First-principles data

When arsenopyrite-type FeAsSe is calculated with r²SCAN + SOC (remark: The undoped crystal's own electrons and holes change the coefficient by 10 μV/K or more up to 10¹⁹ per cm³ at 600 K and up to 10²⁰ at 900 K, and the second set's often at heavier doping and lower temperature too. Those values, of which some even have their sign reversed, hang on the gap, and on giving electrons and holes the same relaxation time. r2SCAN usually makes a gap too narrow), the intrinsic thermopower at 300 K with a scattering rate proportional to the density of states is -174 uV/K, the intrinsic thermopower at 600 K with a scattering rate proportional to the density of states is -147 uV/K and the intrinsic thermopower at 900 K with a scattering rate proportional to the density of states is -161 uV/K.

When Sn on the Ba site (Sn_{Ba}) in rhombohedral Ba6SnNb4O18 (No. 166) (site 6c at 0 0 0.09) is calculated with hybrid DFT (HSE06), the (+2/0) level relative to the valence band maximum is 1.89 eV and the (+2/0) level's depth below the conduction band minimum is 2.88 eV.